First-principles data

crystal; space group; functional; λ_dip (reflectance) [nm]; dip reflectance [%]
tetragonal NbRh3Al2; P4/mmm, tetragonal; r²SCAN; 650; 53
cubic Ti3V; Fm-3m, cubic; r²SCAN; 610; 39